According to HSEsol, Tl24HgZn7Cl40 (space group I-4m2) has a cell volume V (144 atoms) of 3963 Å³. According to r²SCAN, TiRu4Al3 (space group P4/mmm) has a cell volume V (Z = 1) of 108.6 Å³. According to optB88-vdW, ScSbSe2Te (space group R3m) has a cell volume V (hexagonal axes) of 414.3 Å³, a number of atoms in the cell of 15 and a volume per atom of 27.62 Å³. At the PBEsol level, Ga4Al2NSb5 (space group P3m1) shows a cell volume V (12 atoms) of 311.4 Å³. At the PBEsol level, FeB-type HfSi (space group Pnma) shows a cell volume V (Z = 4) of 133.4 Å³. According to LDA, orthorhombic PtSi (space group Pnma) has a cell volume V (8 atoms) of 118.1 Å³. According to HSE12s, Nb2VGe6 (space group C222) has a cell volume V (18 atoms) of 276.1 Å³. At the r²SCAN level, Ge3N4 (space group I-43d) shows a cell volume V of 316.5 Å³, a number of formula units Z of 4 and a volume per atom of 11.30 Å³. At the r2SCAN+SOC level, ZrNbInC (space group P-3m1) shows a cell volume V of 136.4 Å³ and a number of formula units Z of 2. According to HSE06, YWB4 (space group Pbam) has a cell volume V of 252.0 Å³ and a number of formula units Z of 4. At the PBEsol+U level, Lu9ZnGa2 (space group Cmmm) shows a cell volume V of 578.7 Å³ and a number of atoms in the cell of 24. At the r²SCAN level, Cs3Cd8Sn (space group I-4m2) shows a cell volume V (24 atoms) of 823.9 Å³ and a volume per atom of 34.33 Å³. At the r²SCAN level, HfTiNb2Ge (space group I-4m2) shows a cell volume V (20 atoms) of 359.0 Å³. According to PET-OMat-S (machine-learned potential), AlSiP (space group Cm) has a cell volume V (Z = 4) of 249.8 Å³. According to PET-MAD-S 1.6 (machine-learned potential), Hf3CdHg2Ga6 (space group C2/m) has a cell volume V (24 atoms) of 433.0 Å³. According to r²SCAN, Ba4Pb2Ga3Ta3O18 (space group Imm2) has a cell volume V (Z = 2) of 775.2 Å³. According to PET-OMat-S (machine-learned potential), Pt6InSb (space group P4/mmm) has a cell volume V (8 atoms) of 134.1 Å³. According to PBE, Ba2TiSnO6 (space group P4/mmm) has a cell volume V (10 atoms) of 138.0 Å³. At the r2SCAN+rVV10 level, K6Hf2ZrTe6Cl3 (space group P-31m) shows a cell volume V of 547.9 Å³ and a number of formula units Z of 1. According to r2SCAN+rVV10, Sb4TeSe5 (space group P21/m) has a cell volume V of 571.4 Å³ and a number of formula units Z of 2. According to r²SCAN, Ba3Sr2Ca4 (space group C2/m) has a cell volume V of 964.6 Å³ and a number of formula units Z of 2. According to r2SCAN+U, NiRuTeO6 (space group P-31c) has a cell volume V of 198.2 Å³, a number of atoms in the cell of 18 and a volume per atom of 11.01 Å³. According to PBEsol, Sr2Ru4SiGe3 (space group Amm2) (remark: doubtful: it relaxed to a cell whose proportions differ from the given one's by over 8%) has a cell volume V (20 atoms) of 369.7 Å³. According to r²SCAN, BaIn2ZrN4 (space group I-42m) has a cell volume V (Z = 2) of 273.6 Å³. According to r2SCAN+D3(BJ), Sn3ZnO4 (space group Pmm2) has a cell volume V of 136.2 Å³, a number of atoms in the cell of 8 and a volume per atom of 17.03 Å³. According to PBEsol, CrAl (space group P4/nmm) has a cell volume V (4 atoms) of 51.13 Å³. At the PBE level, Mn2NF (space group R-3m) (remark: not the ground state) shows a cell volume V (hexagonal axes) of 127.9 Å³, a number of formula units Z of 3 and a volume per atom of 10.66 Å³. At the mBEEF level, TiCo4Pt (space group F-43m) (remark: doubtful) shows a cell volume V of 291.7 Å³, a number of atoms in the cell of 24 and a volume per atom of 12.15 Å³. At the Vashishta (force field) level, SiO2 (space group P2_1) shows a cell volume V of 172.4 Å³ and a number of atoms in the cell of 12. At the PET-OMat-S (machine-learned potential) level, HgZnS2 (space group Pmc2_1) shows a cell volume V of 186.8 Å³ and a number of formula units Z of 2. According to PBEsol, Sr2Al2Si2PN5 (space group P1) has a cell volume V of 164.4 Å³, a number of formula units Z of 1 and a volume per atom of 13.70 Å³. At the HSE06 level, YC2 (space group Fmmm) shows a cell volume V (12 atoms) of 165.8 Å³.